DFT results

Crystal & Symmetry & Method & Drude plasma frequency [eV] \\
\hline
Zr5Al3N (zirconium aluminum nitride) & No. 193 & r2SCAN, from the optical spectrum & 2.77 \\
Pr3Pt3Sb4 (praseodymium platinum antimonide) & No. 220 & r2SCAN, from the optical spectrum & 1.47 \\